DFT results

| Formula | Space group | System | Functional | Remark | Result |
|---|---|---|---|---|---|
| Mg5CrS6 | C2/m | - | r²SCAN | has imaginary modes; without LO-TO splitting | highest optical phonon frequency at Γ 344 1/cm |
| RhSbO4 | P21/c | at 300 K | r²SCAN | - | lattice heat conductivity 23 W/m-K; lattice thermal conductivity κ_pure of isotopically pure material 23 W/m-K; phonon thermal conductivity κph in grains of size 100 nm 15 W/m-K; thermal diffusivity of the lattice 8.6 mm²/s; isochoric heat capacity per unit volume 2.66 MJ/(m³ K); heat-capacity-weighted mean anharmonic linewidth relative to frequency (%) 0.78 |